r2SCAN+rVV10 gives Pb2InTe2Br (space group Cmcm) a calculated ΔE (lowest direct gap − fundamental gap, free-standing 1L) of 0.00 eV, a monolayer ionization potential of 4.14 eV, a vacuum level difference across the freestanding monolayer of 0.00 eV, a calculated band gap increase from bulk to freestanding monolayer of 0.94 eV and a net magnetic moment per unit area of a freestanding monolayer of 0 μB per nm².